Computed values

crystal & space group & method & result \\
\hline
Ag1 Al1 O4 Si1 & I-4 & DFT (r2SCAN) & cell volume V (14 atoms) 189.8 Å³ \\
Ni3Sn2Sb2 & C2/m & optB88-vdW & cell volume V 266.6 Å³; number of formula units Z 2 \\
Sn3PbGe2Si2 & C2 & PET-OMAD-S (machine-learned potential) & cell volume V 449.2 Å³; number of atoms in the cell 16 \\
TiAl3-type TaNi3 & - & r2SCAN+rVV10 & cell volume V (8 atoms) 95.16 Å³ \\
TiNbH4 & R-3m & PET-OMat-S (machine-learned potential) & cell volume V (hexagonal axes, 18 atoms) 137.2 Å³ \\
Cu2 O1 & Pn-3m & DFT (r2SCAN) & cell volume V 77.07 Å³; number of atoms in the cell 6; volume per atom 12.85 Å³ \\
Ga1 O1 Ti2 & P6_3/mmc & DFT (r2SCAN) & cell volume V 101.7 Å³; number of atoms in the cell 8; volume per atom 12.71 Å³ \\
BeZn2O3 & Imm2 & PBEsol+D3(BJ) & cell volume V (Z = 2) 117.0 Å³ \\